Compound & Symmetry & System & Theory & Remark & Result \\
\hline
Ti4CoZn3 & P4/mmm & - & HSE12 & - & volume 14.6 Å³ per atom \\
RbCoTeO$_{6}$ & P312 & - & r2SCAN+U & - & quadrupole coupling size (O) 6.50 MHz; highest NQR line (O) 1.75 MHz \\
tetragonal CuMnAs (001)/tetragonal Cu$_{2}$WS$_{4}$ (001) & - & - & r2SCAN+rVV10 & this method failed a lab check: work of separation & work of separation 1.04 J/m² \\
BaZnCuSi & R3m & - & r2SCAN & - & formation energy -0.26 eV per atom \\
La$_{2}$Co$_{2}$SiC & Immm & - & r2SCAN & metallic, and in good metals electrons carry most of the heat & bulk over shear modulus 2.93; longitudinal sound speed 4.69 km/s; transverse sound speed 2.27 km/s; mean sound speed 2.55 km/s; Debye temperature 288 K; minimum lattice thermal conductivity 0.74 W/(m K) \\
Ta2PtPd & Cmmm & +1.5% biaxial strain in the (001) plane, other dimensions held & PET-OMat-S (machine-learned potential) & - & lowest optical phonon at the zone centre (negative if imaginary) 63.23 cm⁻¹ \\
BiTeBr/phosphorene bilayer & - & - & HSE06 with r2SCAN's spin-orbit shift & unreliable, as it has next to no gap & calculated lower sheet's gap 1.55 eV \\
Ba$_{2}$Zr$_{2}$O$_{5}$ & P4/mmm & - & r2SCAN & - & electrons per atom (filled shells, Ba 5p) 5.9; band centre from the Fermi level (filled shells, Ba 5p) -14.09 eV; electrons per atom (filled shells, Zr 4d) 2.0; band centre from the Fermi level (filled shells, Zr 4d) -5.29 eV; electrons per atom (filled shells, O 2p) 5.0; band centre from the Fermi level (filled shells, O 2p) -5.41 eV \\